First-principles data

Compound  Symmetry  Functional  Cell volume [Å³]  Number of formula units Z
SiBiTe3  P-31m  rVV10  345.0  2